First-principles data

[HISS] NbCo (space group #166): volume of the conventional unit cell (hexagonal axes) = 92.71 Å³, number of formula units Z = 3
[PET-OMAD-S (machine-learned potential)] AlB2N2P (space group I-4m2): volume of the conventional unit cell (12 atoms) = 112.1 Å³
[r²SCAN] Sr₂MnIF₅ (space group #12): volume of the conventional unit cell (18 atoms) = 326.9 Å³
[GGA-PBEsol] In₄S₅ (space group #164): volume of the conventional unit cell (9 atoms) = 199.8 Å³
[HSEsol] K2TiS3 (space group Cmcm): volume of the conventional unit cell (Z = 4) = 619.0 Å³
[MACE-MPA-0 (machine-learned potential)] TiNiO₃ (space group #161) (remark: not the ground state): volume of the conventional unit cell (hexagonal axes, 30 atoms) = 314.4 Å³
[PET-OMat-S (machine-learned potential)] Rb₂TiCl₄Br₂ (space group #139): volume of the conventional unit cell (18 atoms) = 571.7 Å³, volume per atom = 31.76 Å³
[GGA-PBE] Sr₂RuBiO₆ (space group #123) (remark: doubtful): volume of the conventional unit cell (Z = 1) = 151.3 Å³